| Formula | Space group | Method | Result |
|---|---|---|---|
| ScNiZn | Cmcm | r²SCAN | avg. Bader vol. (Sc) 11.4 Å³; avg. Bader vol. (Ni) 18.6 Å³; avg. Bader vol. (Zn) 15.8 Å³ |
| KAg2PSe4 | I-42m | SevenNet-l3i5 (machine-learned potential) | min. optical phonon freq. at Γ (imag. as negative) 18.65 cm^-1 |
| Ti<sub>3</sub>W<sub>5</sub> | Pmm2 | PET-OMAD-S (machine-learned potential) | enthalpy of formation 0.02 eV/atom |
| FrAuPuSe<sub>3</sub> | Cmcm | r²SCAN+rVV10 | total magnetic moment per atom 0.00 μ_B/atom |